With r2SCAN+rVV10, we obtain for MoS2 on MoSi2N4 a binding energy of 19.30 meV/Å², a spacing of 3.304 Å and an interface dipole of 0.148 eV.

With r2SCAN+rVV10, we obtain for monolayer Sb2Te3 stacked on monolayer MgPSe3 a binding energy of 12.82 meV/Å², a spacing of 3.665 Å and an interface dipole of 0.047 eV.

Calculations on monolayer MoTeS stacked on monolayer W0.75Mo0.25S2 with r2SCAN+rVV10 yield a binding energy of 17.9 meV/Å², a spacing of 3.36 Å and an interface dipole of 0.0686 eV.

With r2SCAN+rVV10, we obtain for monolayer WSeTe stacked on monolayer HfSeS (remark: unreliable, as it has next to no gap) a binding energy of 15.9 meV/Å², a spacing of 3.61 Å and an interface dipole of -0.178 eV.

With r2SCAN+rVV10, we obtain for monolayer PtTeS stacked on monolayer WSTe (remark: unreliable, as it has next to no gap) a binding energy of 19.4 meV/Å² and a spacing of 3.49 Å.

Calculations on monolayer PtSTe stacked on monolayer W0.75Mo0.25Se2 with r2SCAN+rVV10 yield a binding energy of 16.0 meV/Å², a spacing of 3.69 Å and an interface dipole of -0.0655 eV.

Calculations on monolayer WSeS stacked on monolayer HfNBr with r2SCAN+rVV10 yield a binding energy of 15.7 meV/Å², a spacing of 3.51 Å and an interface dipole of 0.0764 eV.

Calculations on monolayer SrFI stacked on monolayer MoSSe with r2SCAN+rVV10 yield a binding energy of 12.0 meV/Å², a spacing of 3.71 Å and an interface dipole of -0.0811 eV.

Calculations on monolayer LaOCl stacked on monolayer PtO2 with r2SCAN+rVV10 yield a binding energy of 13.0 meV/Å², a spacing of 2.94 Å and an interface dipole of -0.0910 eV.

With r2SCAN+rVV10, we obtain for PtSe2 on arsenene a binding energy of 13.58 meV/Å², a spacing of 3.532 Å and an interface dipole of 0.139 eV.

Calculations on MoSeS on PtSeS with r2SCAN+rVV10 yield a binding energy of 16.1 meV/Å², a spacing of 3.34 Å and an interface dipole of -0.0377 eV.

Calculations on monolayer BiClTe stacked on monolayer PtSe2 with r2SCAN+rVV10 yield a binding energy of 12.9 meV/Å², a spacing of 3.53 Å and an interface dipole of -0.0906 eV.

With r2SCAN+rVV10, we obtain for monolayer PdS2 stacked on monolayer MoTe2 a binding energy of 16.7 meV/Å², a spacing of 3.47 Å and an interface dipole of 0.0464 eV.

Calculations on HfS3 on SnS2 with r2SCAN+rVV10 yield a binding energy of 14.42 meV/Å², a spacing of 3.422 Å and an interface dipole of -0.057 eV.